## C₁₃H₁₅NO₅ [P1̄, #2]
r2SCAN+rVV10 shifted to the HSE06 gap results
n∞: 1.77
ε∞: 3.15
RI at 589 nm: 1.85
Δn(λ → ∞): 0.451
optical anisotropy Δn (589 nm): 0.581
Abbe number: 12

## PbFeBrCl4 [P-1]
r2SCAN+U+rVV10 shifted to the HSE06 gap results
n∞: 1.99
ε∞: 3.98
RI at 589 nm: 2.12
Δn(λ → ∞): 0.126
optical anisotropy Δn (589 nm): 0.164
absorption threshold for vertical transitions at α = 1 μm⁻¹: 2.78 eV

## BaSr2Po3 [P-3m1]
r2SCAN+rVV10 shifted to the HSE06 gap results
n∞: 2.53
ε∞: 6.41
RI at 589 nm: 2.87
Δn(λ → ∞): 0.006
optical anisotropy Δn (589 nm): 0.014
absorption threshold for vertical transitions at α = 1 μm⁻¹: 2.51 eV

## Bi₆TeO₁₂ [R3̄, #148]
r2SCAN shifted to the HSE06 gap results
n∞: 2.29
ε∞: 5.25
RI at 589 nm: 2.39
Δn(λ → ∞): 0.076
optical anisotropy Δn (589 nm): 0.089
Abbe number: 18

## K₂LiBP₂O₈ [P2₁/c, #14]
r2SCAN shifted to the HSE06 gap results
n∞: 1.54
ε∞: 2.38
RI at 589 nm: 1.55
Δn(λ → ∞): 0.006
optical anisotropy Δn (589 nm): 0.006
Abbe number: 89

## FrFeTe₂ [Immm, #71]
r2SCAN+rVV10 shifted to the HSE06 gap results
n∞: 2.64
ε∞: 6.98
RI at 589 nm: 3.61
Δn(λ → ∞): 0.313
optical anisotropy Δn (589 nm): 1.198
absorption threshold for vertical transitions at α = 1 μm⁻¹: 1.70 eV

## La₃Cr₂CmV₂O₁₂ [Pmm2, #25]
r2SCAN+U shifted to the HSE06 gap results
n∞: 2.25
ε∞: 5.06
RI at 589 nm: 2.33
Δn(λ → ∞): 0.076
optical anisotropy Δn (589 nm): 0.106
absorption threshold for vertical transitions at α = 1 μm⁻¹: 2.83 eV

## CsAsH2 [Pmmn]
r2SCAN+rVV10 shifted to the HSE06 gap results
n∞: 1.82
ε∞: 3.32
RI at 589 nm: 1.92
Δn(λ → ∞): 0.099
optical anisotropy Δn (589 nm): 0.181
absorption threshold for vertical transitions at α = 1 μm⁻¹: 2.58 eV